Calculated properties

compound; space group; theory; formation energy [eV atom⁻¹]
ordered Ba0.75Ca0.25CeP2; R-3m; r²SCAN; -1.4